{"formula": "Ca3SiO", "sg": "Pm-3m", "xc": "SCAN", "unit-cell volume (5 atoms) [Å³]": 103.5}
{"formula": "Li₃Sb", "sg": "P4/mmm, tetragonal", "xc": "PET-MAD-S 1.6 (machine-learned potential)", "unit-cell volume (Z = 1) [Å³]": 76.08}